{"formula": "Bi2SrLi2Na2", "sg": "R-3m", "xc": "r2SCAN+rVV10", "in-plane electron effective mass m*_ab [m0]": 0.12, "electron effective mass along c [m0]": 0.080}
{"formula": "BiLa2O2", "sg": "I4/mmm", "case": "(001) biaxial strain, ε_∥ = +1.6%, ε_⊥ = 0", "xc": "PBEsol", "average DOS within approximately ±0.2 eV of the Fermi level [states/eV per atom]": 0.163, "strain energy [meV per atom]": 6.002, "⟨σ_∥⟩ (tension positive) [GPa]": 2.526}
{"formula": "(101) Ni2ThSi2 surface", "sg": "I4/mmm", "case": "top layer half a layer of Th, then Ni", "xc": "r2SCAN", "outward displacement of the outermost Th atoms relative to the slab centre [angstrom]": -0.26}
{"formula": "Al3MnMg2", "sg": "Cmcm", "xc": "r2SCAN", "EFG tensor eigenvalue V_zz for Mg [×10²¹ V/m²]": 0.20, "quadrupole asymmetry parameter for magnesium": 0.48, "magnitude of C_Q(Mg) [MHz]": 0.950, "Mg NQR frequency ν_NQR (highest line) [MHz]": 0.274, "EFG tensor eigenvalue V_zz for Mn [×10²¹ V/m²]": -2.92, "quadrupole asymmetry parameter for manganese": 0.14}
{"formula": "TaZrHf2S8", "sg": "C2/m", "case": "Zr_{Hf}^0 center, supercell of 36 atoms", "xc": "HSEsol", "average DOS within approximately ±0.4 eV of the Fermi level [states/eV per atom]": 0.271}
{"formula": "CoYAs2", "sg": "P4/nmm", "xc": "r2SCAN", "n(Y 4d) per atom summed over filled states": 2.2, "n(Co 3d) per atom summed over filled states": 8.0, "DOS-weighted average of E − E_F over occupied Co 3d states [eV]": -1.86, "n(As 4s) per atom summed over filled states": 1.6, "DOS-weighted average of E − E_F over occupied As 4s states [eV]": -11.51, "n(As 4p) per atom summed over filled states": 3.6}
{"formula": "AgMnP2Se6", "sg": "C2", "xc": "r2SCAN+rVV10", "D_calc [g cm⁻³]": 4.93}
{"formula": "In6PSb5", "sg": "Pmmm", "xc": "r2SCAN", "average DOS within approximately ±0.4 eV of the Fermi level [states/eV per atom]": 0.507}
{"formula": "half-Heusler PbPdZr", "sg": "F-43m", "case": "temperature: 300", "xc": "derived from AMSET without the carriers' screening of phonons (r2SCAN's bands fitted to HSE06's, with spin-orbit coupling), and from the phonons' Boltzmann equation (r2SCAN)", "ZT_max (p-type, T = 900 K, κ_ph scaled from 300 K)": 1.24}
{"formula": "Ti3Mn", "sg": "Immm", "xc": "r2SCAN", "λ at the reflectance dip [nm]": 740, "reflectance at the dip minimum [%]": 53}
{"formula": "IrMg4La", "sg": "Pmma", "case": "Mössbauer signal from 193Ir nuclei", "xc": "r2SCAN", "isomeric shift of iridium referred to Ir metal [mm/s]": 1.33}
{"formula": "BaSrSi", "sg": "Pnma", "xc": "r2SCAN", "vibrational free energy at 50 K [meV per atom]": 20, "vibrational free energy at 100 K [meV per atom]": 12, "vibrational free energy at 200 K [meV per atom]": -16, "vibrational free energy at 298 K [meV per atom]": -56, "vibrational free energy at 600 K [meV per atom]": -224, "vibrational free energy at 1000 K [meV per atom]": -506}
{"formula": "TiZr3O8", "sg": "Ia-3", "xc": "HSE06", "computed minimum direct band gap [eV]": 4.53, "bandgap calculated with spin–orbit coupling (SOC) [eV]": 4.46, "D_calc [g cm⁻³]": 5.74, "energy above the convex hull of competing phases [meV per atom]": 112}
{"formula": "MgGa2Sn2", "sg": "P4/mbm", "xc": "r2SCAN", "resistivity–mean free path product along the worst axis [×10⁻¹⁶ Ω m²]": 11.8}
{"formula": "AlTiGe", "sg": "I4_1/amd", "xc": "anisotropic Eliashberg theory in r2SCAN", "T_c (anisotropic Eliashberg, r2SCAN) [K]": 0.0}
{"formula": "Au3AgCa4", "sg": "I4/mmm", "xc": "r2SCAN", "λ at the reflectance dip [nm]": 630, "reflectance at the dip minimum [%]": 49}